Calculated properties

Task: estimate the r2SCAN+DMFT at 600 K, paramagnetic result for CuCrSe2 (copper chromium diselenide) [R3m] (double counting: following, kelvin: 600).
Answer: largest persistent on-site moment along one axis in the paramagnetic DMFT solution 3.17 Bohr magnetons